K3Lu3Se4S2 in C2/m by r2SCAN -> unit cell volume 651.8 Å³, number of formula units Z 2, volume per atom 27.16 Å³